Bi2Se3 (R-3m) by PET-OMat-S (machine-learned potential) -> volume of the conventional unit cell (hexagonal axes) 421.8 Å³, number of formula units Z 3
Al4AuY5 (P4/mmm) by r2SCAN -> volume of the conventional unit cell (Z = 1) 234.1 Å³, volume per atom 23.41 Å³
LiI (P63/mmc) by SCAN -> volume of the conventional unit cell (Z = 2) 107.7 Å³
LiSbSe2 (R-3m) by PBEsol -> volume of the conventional unit cell (hexagonal axes, Z = 3) 268.7 Å³, volume per atom 22.39 Å³